## Y₃Ga₂ intermetallic [P4/mbm]
r2SCAN results
first-neighbor distance r(Ga–Ga): 2.58 Å
nearest-neighbour bond length d(Y–Ga): 3.07 Å

## ZnH₂C₄O₄ [C2/c], Cu_Zn
r2SCAN, against HSE06's band edges results
position of the defect's donor level below E_CBM: 4.12 eV
acceptor ionisation energy (EA − EV): 3.61 eV
min(ET − EV, EC − ET) for the deepest defect level: 1.07 eV
peak emission energy Eem of the defect: 3.03 eV
classical capture barrier height in the configuration coordinate diagram: 3.96 eV